Ag$_4$S$_3$O$_3$ (space group P1), biaxially strained by +2% in the (100) plane, cell otherwise fixed by PBEsol => lowest zone-centre optic mode frequency (negative when imaginary) 74.18 cm^-1
RbTmP$_4$O$_{12}$ (space group P2$_1$/c), H$_{\mathrm{i}}$ center, growth conditions giving the lowest defect formation energy by r2SCAN with HSE06 band edges => E$_{form}$ at the VBM (q = +1) -2.43 eV, E$_{form}$ at the VBM (q = -1) 6.27 eV